Calculated properties

Pb3SnBr8 (space group R-3m, rhombohedral)
functional: r2SCAN+rVV10
exfoliation energy: 11.0 meV/Å²
exfoliation energy: 61 meV/atom
layer ionisation energy: 6.67 eV